Calculated properties

With r²SCAN, we obtain for Ti3Ir2PdZnIn2 (Amm2) a volume of the unit cell (18 atoms) of 296.4 Å³ and a volume per atom of 16.46 Å³.

With PBE, we obtain for Au (gold) a volume of the unit cell (4 atoms) of 71.66 Å³ and a volume per atom of 17.92 Å³.

With r2SCAN+rVV10, we obtain for CdCON2H4Cl2 (P-1) a volume of the unit cell (22 atoms) of 281.2 Å³ and a volume per atom of 12.78 Å³.

Calculations on Ge4WO11 (P-1) with r²SCAN yield a volume of the unit cell (Z = 2) of 312.6 Å³.

With rVV10, we obtain for InSbS4 (P2/m) a volume of the unit cell (Z = 1) of 140.6 Å³.

With r2SCAN+rVV10, we obtain for KCuOsCl6 (C2) a volume of the unit cell (18 atoms) of 459.7 Å³.

Calculations on SnHgSe2 (P63mc) with LDA yield a volume of the unit cell (Z = 2) of 219.7 Å³.

Calculations on Mg3Rh3Ga (Cmmm) with r²SCAN yield a volume of the unit cell of 454.2 Å³ and a number of atoms in the cell of 28.

Calculations on TiW3 (Immm) with PET-OMAD-S (machine-learned potential) yield a volume of the unit cell of 124.8 Å³ and a number of formula units Z of 2.

With MACE-MPA-0 (machine-learned potential), we obtain for NbV2Si6 (C222) a volume of the unit cell of 239.8 Å³, a number of atoms in the cell of 18 and a volume per atom of 13.32 Å³.

With r2SCAN+U, we obtain for MnFeO(BO3) (Pnma) a volume of the unit cell (28 atoms) of 285.0 Å³.

With PBEsol, we obtain for chalcopyrite CdSnP2 (I-42d) (remark: doubtful: it relaxed to a cell whose proportions differ from the given one's by over 8%) a volume of the unit cell of 401.4 Å³ and a number of formula units Z of 4.

Calculations on SmNiSi (I41md) with SevenNet-0 (machine-learned potential) yield a volume of the unit cell (12 atoms) of 226.7 Å³.

With PET-OMAD-S (machine-learned potential), we obtain for Zn2Ge2P3As (C2) a volume of the unit cell of 325.2 Å³ and a number of formula units Z of 2.

Calculations on Mg11Pd4In9 (Cmmm) with r²SCAN yield a volume of the unit cell of 980.2 Å³, a number of formula units Z of 2 and a volume per atom of 20.42 Å³.

Calculations on CsNaCdO2 (C2/m) with B3LYP yield a volume of the unit cell (20 atoms) of 398.1 Å³.

With rev-vdW-DF2, we obtain for Zn3SeTe2 (Pmm2) a volume of the unit cell of 329.3 Å³ and a number of atoms in the cell of 12.

Calculations on CaSc2PdPt (Cmcm) with HSE06 yield a volume of the unit cell (20 atoms) of 456.2 Å³.

With r²SCAN, we obtain for alpha-zinc phosphide (P42/nmc) a volume of the unit cell of 730.8 Å³ and a number of atoms in the cell of 40.

Calculations on BTeF (R3m) with rev-vdW-DF2 yield a volume of the unit cell (hexagonal axes) of 180.6 Å³ and a number of formula units Z of 3.

Calculations on Ce4UO8S2 (R-3m) with r2SCAN+rVV10 yield a volume of the unit cell (hexagonal axes) of 721.4 Å³ and a number of atoms in the cell of 45.

Calculations on PbCdTe2 (Pmn21) with rev-vdW-DF2 yield a volume of the unit cell of 272.3 Å³ and a number of atoms in the cell of 8.

Calculations on beta-cristobalite-like carbon dioxide with PBEsol yield a volume of the unit cell (Z = 4) of 91.08 Å³ and a volume per atom of 7.590 Å³.

With LDA, we obtain for ordered WSe1.5Te0.5 (P2/m) a volume of the unit cell of 251.8 Å³, a number of atoms in the cell of 12 and a volume per atom of 20.99 Å³.